Simulation summary

Calculations on zinc-blende BeS [F-43m] with PBEsol+D3(BJ)-ATM yield a unit cell volume (8 atoms) of 110.7 Å³ and a volume per atom of 13.84 Å³. With PBEsol, we obtain for orthorhombic intermetallic HfTiW [Imma] a unit cell volume (12 atoms) of 213.3 Å³. With PBEsol, we obtain for cubic intermetallic Pd2AgAu [Fm-3m] a unit cell volume of 251.1 Å³, a number of atoms in the cell of 16 and a volume per atom of 15.69 Å³. With r2SCAN, we obtain for Pb3SSe2 [C2/c] a unit cell volume (Z = 4) of 685.2 Å³ and a volume per atom of 28.55 Å³. With PBEsol, we obtain for rhombohedral Al2 Cd1 O3 S1 [R-3m] a unit cell volume (hexagonal axes) of 518.1 Å³ and a number of atoms in the cell of 42. Calculations on trigonal ordered Rb0.5Na0.5PbP [P3m1] with r2SCAN yield a unit cell volume of 181.2 Å³ and a number of atoms in the cell of 6. With HSE06, we obtain for rhombohedral lithium chromium molybdenum oxide (Li4Cr3MoO8) [R-3m] a unit cell volume (hexagonal axes, 48 atoms) of 431.0 Å³ and a volume per atom of 8.980 Å³. Calculations on LiTl2EuCl6 [P21/c] with r2SCAN+rVV10 yield a unit cell volume of 532.2 Å³ and a number of formula units Z of 2.